Simulation summary

Rh2O3(II)
functional: r²SCAN
bulk modulus: 263 GPa